Calculated properties

crystalline Mo₃TaN₄/ZrO₂, with 2 O/nm² at the interface by r²SCAN with HSE06 band edges (remark: a learned potential made the glass; doubtful) → φBp 3.839 eV